Task: estimate the the study of adsorption in HSE06 (starting from r2SCAN's structures) result for a (10-14)-oriented La₂MgMnO₆ surface [R-3].
Answer: HSE06 adsorption energy of CO -0.76 eV